First-principles data

Formula & Space group & Method & Remark & Result \\
\hline
WVSiN & Pmm2, #25 & revPBE & doubtful & volume of the conventional unit cell 49.93 Å³; number of atoms in the cell 4; volume per atom 12.48 Å³ \\
ZrNbW2N4 & Pmm2, #25 & PBEsol & - & unit cell volume 83.59 Å³; number of formula units Z 1 \\